Computed values

* cubic La6AlInN2 (No. 225): PET-OMAD-S (machine-learned potential) volume 26.2 Å³ per atom
* rhombohedral LuIrF6 (No. 148): DFT (PBE) volume 16.5 Å³ per atom
* hexagonal Ca2ZnAlGe2 (No. 187): DFT (PBE) volume 22.9 Å³ per atom
* rhombohedral potassium metathioborate (No. 167): HSE06 hybrid DFT calculated band gap 3.76 eV
* cubic silver iodide (No. 225): DFT (PBEsol) shear modulus (Hill average) 13.98 GPa, Young's modulus (Hill average) 38.16 GPa, elastic constant C11 73.90 GPa, elastic constant C12 33.51 GPa, elastic constant C44 10.89 GPa [observed: AgI (wurtzite, P63mc): shear modulus = 4.39 GPa (298 K, Hill average of measured single-crystal constants, ultrasonic pulse); AgI (β, P63mc): Young's modulus = 12 GPa]
* tetragonal Rb2GeBr2Cl2 (No. 139): r²SCAN+rVV10 calculated band gap 1.20 eV
* tetragonal LaAuSi (No. 109): linear response in PBEsol electron-phonon coupling λ 0.70
* orthorhombic BaY2CoO5 (No. 71): r²SCAN+U largest atomic moment 2.45 μB, magnetisation 0.00 T, lead of parallel spins over the best other order -58 meV per magnetic atom